First-principles data

wurtzite lithium bromide in P6_3mc; CHGNet 0.3.0 (machine-learned potential); unit cell volume (Z = 2) 102.8 Å³
BiAlSr2O6 in I4/m; SevenNet-0 (machine-learned potential); unit cell volume (20 atoms) 261.3 Å³
RhNi4Sc in F-43m; r2SCAN meta-GGA; unit cell volume 299.8 Å³; number of atoms in the cell 24
Bi4In8Se3S in C222; HSE06 hybrid DFT; unit cell volume 878.1 Å³; number of formula units Z 2; volume per atom 27.44 Å³
hR24-tungsten triboride in R-3m; PET-OMAD-S (machine-learned potential); unit cell volume (hexagonal axes) 218.7 Å³; number of formula units Z 6
AgPdYSi2 in I-4m2; r2SCAN meta-GGA; unit cell volume 175.8 Å³; number of atoms in the cell 10; volume per atom 17.58 Å³
Be5CuHf3 in P-62m; r2SCAN meta-GGA; unit cell volume 241.6 Å³; number of atoms in the cell 18
RuNb2TiN4 in P-3m1; r2SCAN meta-GGA; unit cell volume 82.80 Å³; number of formula units Z 1